According to r2SCAN+U, with Ce³⁺ and U = 5 eV, CeHSe (space group #109) (U: 5, valence: 3) has a position of the highest filled 4f level by r2SCAN+U of -1.4 eV and a position of the lowest empty 4f level by r2SCAN+U of 4.4 eV.